SrUNbO6 (space group P-31c); r2SCAN+U; nearest neighbours (Nb–O): 2.00 Å; nearest neighbours (U–O): 2.15 Å; nearest neighbours (Sr–O): 2.57 Å
Sc3Al5 (space group Pnma); r2SCAN; nearest neighbours (Al–Al): 2.66 Å; nearest neighbours (Sc–Al): 2.79 Å
NaBaYWO6 (space group F-43m); r2SCAN; nearest neighbours (W–O): 1.92 Å; nearest neighbours (Y–O): 2.23 Å; nearest neighbours (Ba–O): 2.94 Å; nearest neighbours (Na–O): 2.94 Å
FeHf(SO4)3 (space group Cc); r2SCAN+U; nearest neighbours (S–O): 1.44 Å; nearest neighbours (Hf–O): 2.04 Å; nearest neighbours (Fe–O): 2.09 Å
C32H28F6N8O4Zn (space group P-1); r2SCAN+rVV10; nearest neighbours (C–H): 1.08 Å; nearest neighbours (C–O): 1.24 Å; nearest neighbours (C–N): 1.32 Å; nearest neighbours (C–F): 1.35 Å; nearest neighbours (C–C): 1.37 Å; nearest neighbours (Zn–O): 2.12 Å
ordered GeSe0.875S0.125 (space group P-1); r2SCAN+rVV10; nearest neighbours (Ge–S): 2.43 Å; nearest neighbours (Ge–Se): 2.55 Å
CaBi2F8 (space group I4/mmm); r2SCAN; nearest neighbours (Bi–F): 2.37 Å; nearest neighbours (Ca–F): 2.37 Å
NbWIr6 (space group P-6m2); r2SCAN; nearest neighbours (Ir–Ir): 2.71 Å; nearest neighbours (W–Ir): 2.73 Å; nearest neighbours (Nb–Ir): 2.74 Å
La3SbO7 (space group Cmcm); r2SCAN; nearest neighbours (Sb–O): 1.99 Å; nearest neighbours (La–O): 2.35 Å
CaCr2As2 (space group I4/mmm); r2SCAN; nearest neighbours (Cr–As): 2.51 Å; nearest neighbours (Ca–As): 3.22 Å
HgPuSnCl6 (space group P312); r2SCAN+rVV10; nearest neighbours (Pu–Cl): 2.72 Å; nearest neighbours (Sn–Cl): 2.82 Å; nearest neighbours (Hg–Cl): 2.99 Å
MnRh2TeO8 (space group P2/m); r2SCAN+U; nearest neighbours (Mn–O): 1.93 Å; nearest neighbours (Te–O): 1.93 Å; nearest neighbours (Rh–O): 1.98 Å
ScHfRuCu (space group P4mm); r2SCAN; nearest neighbours (Hf–Ru): 2.74 Å; nearest neighbours (Hf–Cu): 2.80 Å; nearest neighbours (Sc–Ru): 2.83 Å
PtCu8Au2 (space group Immm); r2SCAN; nearest neighbours (Cu–Cu): 2.51 Å; nearest neighbours (Cu–Au): 2.56 Å; nearest neighbours (Pt–Cu): 2.56 Å
MgIn4Sn3 (space group Immm); r2SCAN; nearest neighbours (Mg–Sn): 3.01 Å; nearest neighbours (Mg–In): 3.07 Å; nearest neighbours (In–In): 3.14 Å; nearest neighbours (In–Sn): 3.17 Å
V(PO4)(OH) (space group P-1); r2SCAN+U; nearest neighbours (H–O): 0.98 Å; nearest neighbours (P–O): 1.52 Å; nearest neighbours (V–O): 1.87 Å
Sr8Mn2FeN8 (space group C2/m); r2SCAN; nearest neighbours (Mn–N): 1.70 Å; nearest neighbours (Fe–N): 1.83 Å; nearest neighbours (Sr–N): 2.51 Å
Er2Cr2C3 (space group C2/m); r2SCAN; nearest neighbours (Cr–C): 1.88 Å; nearest neighbours (Er–C): 2.42 Å
PdSn5As4 (space group I4/mmm); r2SCAN; nearest neighbours (Pd–Sn): 2.73 Å; nearest neighbours (Sn–As): 2.79 Å
Li2C5O5·2H2O (space group C2/c); r2SCAN+rVV10; nearest neighbours (H–O): 0.98 Å; nearest neighbours (C–O): 1.24 Å; nearest neighbours (Li–O): 1.90 Å
HfTi2Ir2In3 (space group Amm2); r2SCAN; nearest neighbours (Ti–Ir): 2.68 Å; nearest neighbours (Hf–Ir): 2.75 Å; nearest neighbours (Ir–In): 2.83 Å
Ta2Ni2Ga (space group Cmmm); r2SCAN; nearest neighbours (Ni–Ga): 2.44 Å; nearest neighbours (Ni–Ni): 2.44 Å; nearest neighbours (Ta–Ni): 2.64 Å
TmRhGe (space group Pnma); r2SCAN; nearest neighbours (Rh–Ge): 2.52 Å; nearest neighbours (Tm–Rh): 2.95 Å
Th2NiB10 (space group Pbam); r2SCAN; nearest neighbours (B–B): 1.67 Å; nearest neighbours (Ni–B): 2.11 Å; nearest neighbours (Th–B): 2.90 Å
K2ZnPo2 (space group Ibam); r2SCAN+rVV10; nearest neighbours (Zn–Po): 2.78 Å; nearest neighbours (K–Zn): 3.51 Å
NiCrO3 (space group P-1); r2SCAN+U; nearest neighbours (Cr–O): 1.80 Å; nearest neighbours (Ni–O): 2.00 Å
Sr2CuO2Br (space group R-3m); r2SCAN; nearest neighbours (Cu–O): 1.79 Å; nearest neighbours (Sr–O): 2.42 Å; nearest neighbours (Sr–Br): 3.27 Å
Sr3Ag2Ga9 (space group Immm); r2SCAN; nearest neighbours (Ga–Ga): 2.63 Å; nearest neighbours (Ag–Ga): 2.72 Å; nearest neighbours (Sr–Ga): 3.21 Å
CsGdHgS3 (space group Cmcm); r2SCAN+rVV10; nearest neighbours (Hg–S): 2.47 Å; nearest neighbours (Gd–S): 2.81 Å; nearest neighbours (Cs–S): 3.48 Å
ScIn4I7 (space group C2/m); r2SCAN+rVV10; nearest neighbours (Sc–I): 2.81 Å; nearest neighbours (In–I): 3.13 Å
PdPt8Cu2 (space group C2/m); r2SCAN; nearest neighbours (Pt–Cu): 2.65 Å; nearest neighbours (Pt–Pt): 2.68 Å; nearest neighbours (Pd–Pt): 2.76 Å
Ca6RhAu2 (space group P-62m); r2SCAN; nearest neighbours (Ca–Rh): 2.95 Å; nearest neighbours (Ca–Au): 3.09 Å